Calculated properties

In₂Ru [P4/mmm, tetragonal] / r2SCAN meta-GGA / Ru-site Vzz -5.21 ×10²¹ V/m² / electric field gradient asymmetry η at the ruthenium nucleus 0.00 / absolute value of the nuclear quadrupole coupling constant of ruthenium 58.0 MHz / highest nuclear quadrupole resonance frequency of ruthenium 17.4 MHz / In-site Vzz 28.4 ×10²¹ V/m² / electric field gradient asymmetry η at the indium nucleus 0.57
Br₂Cs₂I₄Pt [I4/mmm, tetragonal] / r2SCAN+rVV10 / Cs-site Vzz -0.78 ×10²¹ V/m² / electric field gradient asymmetry η at the cesium nucleus 0.00 / absolute value of the nuclear quadrupole coupling constant of cesium 0.064 MHz / highest nuclear quadrupole resonance frequency of cesium 0.014 MHz / I-site Vzz 82.2 ×10²¹ V/m² / electric field gradient asymmetry η at the iodine nucleus 0.02
ScMg2In [Amm2] / r2SCAN meta-GGA / Sc-site Vzz -1.69 ×10²¹ V/m² / electric field gradient asymmetry η at the scandium nucleus 0.34 / absolute value of the nuclear quadrupole coupling constant of scandium 8.98 MHz / highest nuclear quadrupole resonance frequency of scandium 1.90 MHz
B₂Cs₂LaLiO₆ [Pbcm, orthorhombic] / r2SCAN meta-GGA / Cs-site Vzz 8.31 ×10²¹ V/m² / electric field gradient asymmetry η at the cesium nucleus 0.73 / absolute value of the nuclear quadrupole coupling constant of cesium 0.689 MHz / highest nuclear quadrupole resonance frequency of cesium 0.139 MHz / Li-site Vzz 0.113 ×10²¹ V/m² / electric field gradient asymmetry η at the lithium nucleus 0.43